{"compound": "BaBi2CoO10P2", "space_group": "P21/c, No. 14", "method": "r²SCAN+U", "avg. Bader vol. (Ba) [Å^3]": 23.9, "avg. Bader vol. (Bi) [Å^3]": 18.5, "avg. Bader vol. (Co) [Å^3]": 9.2, "avg. Bader vol. (P) [Å^3]": 2.8, "avg. Bader vol. (O) [Å^3]": 14.5}
{"compound": "Ba2GdB2O6Cl", "space_group": "P21/m, No. 11", "method": "DFT-r2SCAN", "magnetic moment per atom [μB per atom]": 0.00}
{"compound": "Ga3KCs2F12", "space_group": "R-3m, No. 166", "method": "DFT-r2SCAN", "enthalpy of formation [eV atom⁻¹]": -3.04}
{"compound": "W2CSi", "space_group": "Pmm2, No. 25", "method": "WC", "mean atomic volume [Å³ per atom]": 13.0}
{"compound": "CsLiAg2Te2", "space_group": "P-3m1", "method": "MS-PBEl", "electron effective mass [mₑ]": 0.13}
{"compound": "MoW7Se16", "space_group": "P-6m2, No. 187", "system": "selenium self-interstitial, in the growth that favours it most", "method": "r²SCAN+rVV10 with HSE06 band edges", "remark": "further charges may be stable", "defect formation energy of the 0 charge state for EF at the valence band edge [eV]": 3.77, "defect formation energy of the -1 charge state for EF at the valence band edge [eV]": 5.18, "defect formation energy of the -2 charge state for EF at the valence band edge [eV]": 6.33}
{"compound": "Ca5Cr3O13", "space_group": "P1", "method": "r²SCAN+U", "conduction-band effective mass 14° off the bc-plane normal [mₑ]": 22, "conduction-band effective mass 14° off the ac-plane normal [mₑ]": 39}
{"compound": "GaFeTa4", "space_group": "P4/mcc, No. 124", "method": "DFT-r2SCAN", "resistivity–mean free path product along the worst axis [×10⁻¹⁶ Ω m²]": 34.2}
{"compound": "Mg4CsPAs2", "space_group": "P4/mmm, No. 123", "method": "AM05", "min. optical phonon freq. at Γ (imag. as negative) [cm^-1]": 44.39}
{"compound": "Sn2Rb2CsF7", "space_group": "C2/m, No. 12", "method": "r²SCAN shifted to the HSE06 gap", "refractive index in the long-wavelength limit": 1.60, "high-frequency dielectric constant": 2.55, "optical constant n at 589 nm": 1.63, "long-wavelength birefringence": 0.040, "optical birefringence at 589 nm": 0.049, "Abbe no.": 25}
{"compound": "ZrO2(11-22) surface", "space_group": "P63/mmc, No. 194", "experiment": "ZrO2 (amorphous): mean surface energy 0.7 J/m² (surface enthalpy, derived from calorimetric data)", "method": "DFT-r2SCAN", "remark": "perhaps lowered by a distortion", "specific surface energy [J/m²]": 0.61}
{"compound": "WAmRa2O6", "space_group": "Fm-3m, No. 225", "method": "r²SCAN+U", "W–O nearest-neighbor distance [Å]": 1.96, "Am–O nearest-neighbor distance [Å]": 2.36, "Ra–O nearest-neighbor distance [Å]": 3.06}
{"compound": "In2ZnAu4Ca", "space_group": "R-3m, No. 166", "method": "DFT-r2SCAN", "free-carrier plasma frequency [eV]": 6.35, "square root of the mean-square Fermi velocity [×10⁵ m/s]": 10.3, "resistivity–mean free path product (ρλ) [×10⁻¹⁶ Ω m²]": 12.8, "minimum plasma frequency [eV]": 4.74, "largest principal plasma frequency [eV]": 7.02, "ρλ product along the best axis [×10⁻¹⁶ Ω m²]": 10.7}
{"compound": "Np3MnRb2S8", "space_group": "R3m, No. 160", "method": "r²SCAN+rVV10", "magnitude of ms(Mn) with SOC [μB]": 4.39, "magnitude of ms(Np) with SOC [μB]": 2.75}
{"compound": "Sr2GeSe4(110) surface", "space_group": "Ama2, No. 40", "method": "r²SCAN+rVV10", "specific surface energy [J/m²]": 0.48}
{"compound": "amorphous Si56Ge36Ca8 oxide", "method": "r²SCAN+rVV10", "remark": "a learned potential made the glass; this method failed its lab check; its conductivities tend to be low", "vibrational thermal conductivity at 100 K in the Allen–Feldman model [W m⁻¹ K⁻¹]": 0.420, "vibrational thermal conductivity at 150 K in the Allen–Feldman model [W m⁻¹ K⁻¹]": 0.546, "vibrational thermal conductivity at 200 K in the Allen–Feldman model [W m⁻¹ K⁻¹]": 0.624, "vibrational thermal conductivity at 250 K in the Allen–Feldman model [W m⁻¹ K⁻¹]": 0.678, "vibrational thermal conductivity at 400 K in the Allen–Feldman model [W m⁻¹ K⁻¹]": 0.773, "vibrational thermal conductivity at 500 K in the Allen–Feldman model [W m⁻¹ K⁻¹]": 0.807}
{"compound": "NiB(111) grown on AlN(10-10)", "method": "r²SCAN+rVV10", "shortest film–substrate distance [Å]": 1.41, "interfacial dipole [eV]": 1.29}
{"compound": "TlYC2O6", "space_group": "C2/c, No. 15", "method": "DFT-r2SCAN", "hull distance [meV atom⁻¹]": 0.0, "E_coh [eV atom⁻¹]": 5.93, "mass per unit volume [g/cm³]": 5.09, "ΔEf with SOC [eV atom⁻¹]": -2.067}
{"compound": "CdAg2GeTeSe3", "space_group": "Cm, No. 8", "system": "substitutional antimony impurity at the germanium site", "method": "r²SCAN+rVV10 with HSE06 band edges", "donor level (+1/0) above Ev [eV]": 0.47, "donor level (+1/0) below Ec [eV]": 0.23}
{"compound": "NbBr4", "space_group": "C2/m, No. 12", "method": "r²SCAN+rVV10 and r²SCAN", "Fröhlich coupling constant α for electrons": 2.00, "electron polaron binding energy Ep [meV]": 46, "effective mass of the electron polaron [mₑ]": 2.8, "Fröhlich coupling constant α for holes": 3.85, "hole polaron stabilization energy [meV]": 92}
{"compound": "Sr2ZnN2(001) grown on PbTi3O7(001)", "method": "r²SCAN+rVV10", "work of separation W_sep [J/m²]": 2.27, "shortest film–substrate distance [Å]": 1.79, "interfacial dipole [eV]": -3.21}
{"compound": "AlBa2SbTe5", "space_group": "Cmc21, No. 36", "method": "r²SCAN+rVV10", "G-modulus [GPa]": 14.0, "elastic modulus [GPa]": 36.8, "Poisson's ratio ν": 0.32, "mass per unit volume [g/cm³]": 5.52, "inverse volume compressibility [GPa]": 33.3, "universal anisotropy index A^U": 3.2}
{"compound": "Pd6AgAu5", "space_group": "P2/m", "method": "DFT-r2SCAN", "unscreened Drude ħω_p [eV]": 6.03, "smallest principal Drude plasma energy ħω_p [eV]": 5.72, "lowest bulk plasmon energy [eV]": 23.76, "quasi-static Q_LSPR (−ε1/ε2) at 633 nm": 0.45, "solar absorptance at zero transmittance [%]": 35, "light transmittance τv of a 10 nm layer [%]": 30}
{"compound": "amorphous Al30.8Si7.7O61.5", "method": "r²SCAN+rVV10", "remark": "a learned potential made the glass", "optical dielectric constant": 2.71, "static dielectric constant κ": 7.71}